First-principles data

r2SCAN+rVV10 gives Pmmn TaNi3(100) on Fm-3m Cu(111) an interface separation energy of 4.35 J/m², a shortest interfacial contact distance of 2.50 Å and a work function difference (TaNi3 minus Cu) of 0.0185 eV.
DFT-r2SCAN predicts that Sn3Ti2Hf3 (space group P63/mcm, #193) has a plasma energy of 2.27 eV, a Fermi-surface rms average of vF of 2.82 ×10⁵ m/s, a ρ0λ product of 28.7 ×10⁻¹⁶ Ω m², a plasma frequency along the direction where it is lowest of 1.99 eV, an ωp,max of 2.75 eV and a ρ × λ (best axis) of 21.1 ×10⁻¹⁶ Ω m².
DFT-r2SCAN predicts that Hf3Cu4 (space group I4/mmm) has a ρ_calc of 11.77 g/cc, an E_hull (compound itself excluded from the hull) of 38 meV atom⁻¹, an atomisation energy per atom of 5.10 eV/atom and a DOS(EF) of 0.37 per eV per atom.
DFT-r2SCAN gives Ti2ScN2 (space group R-3m, #166) an average interband ε2 from 800 to 2500 nm of 23.9, an average C_abs/V of a small sphere in water (λ = 700–1350 nm) of 6.7 μm² per μm³ and an average C_abs/V of a small sphere in water (λ = 400–700 nm) of 18.2 μm² per μm³.